DFT results

At the RPA, on RPBE's structures level, the (0001) face of rhombohedral Ni3Ga2Si3 (R-3m, #166) (sites: 2) shows a RPA adsorption energy of CO of -0.30 eV.